First-principles data

crystal; space group; system; theory; remark; result
BaAgTeF; P4/nmm; -; r2SCAN and r2SCAN+rVV10; -; "electronic dielectric constant 5.74; ε_ionic 6.77; refractive index 2.40; linear birefringence 0.311; below-bandgap Fresnel reflectance 0.169; electronic polarizability 14.3 Å³ per formula unit"
Au10 Pt2 Sr1; Fmmm, orthorhombic; -; DFT (r2SCAN); -; "avg. Bader charge (Sr) 1.52 e; avg. Bader charge (Pt) -0.20 e; avg. Bader charge (Au) -0.11 e"
Ir1 Si2 U1; Immm, orthorhombic; -; PBEsol+SOC; doubtful; magnetization M 0.26 Bohr magnetons per atom
As2 Cs24 Sn7 Te23; P1, triclinic; -; HSEsol; -; "calculated E_gap with SO coupling 1.30 eV; ρ 4.64 g/cm^3; E_hull (compound itself excluded from the hull) 18 meV/atom"
WMo3Te2S6; P-6m2; -; r2SCAN+rVV10; -; "G-modulus 35.7 GPa; Young's modulus E 87.9 GPa; Poisson ratio 0.23; ρ 6.45 g/cm^3; K 40.2 GPa; universal anisotropy 4.4"
Fe6NiIr; Cmmm; -; DFT (r2SCAN); -; "spectral width of the hyperbolic regime 0.00 eV; mean imaginary part of the interband dielectric function from 800 to 2500 nm 46"
wurtzite-stannite copper zinc silicon selenide; -; Zn-on-Cu antisite defect (Zn_Cu); hybrid DFT (HSE06); -; "(1+/0) donor level above the valence band 1.73 eV; (1+/0) donor level below the conduction band 0.02 eV"
Mg2 O3 Zn1; P21/m, monoclinic; -; SevenNet-l3i5 (machine-learned potential); -; formation energy from the elements -2.24 eV per atom